Simulation summary

crystal; space group; theory; free-carrier plasma frequency [eV]; RMS Fermi velocity [×10⁵ m/s]; ρλ [×10⁻¹⁶ Ω m²]; minimum plasma frequency [eV]; largest intraband plasma frequency [eV]; ρ0λ along the best axis [×10⁻¹⁶ Ω m²]
EuCu(SeO3)2; C2/c; r2SCAN+U; 0.55; 0.44; 92.2; 0.18; 0.86; 42.2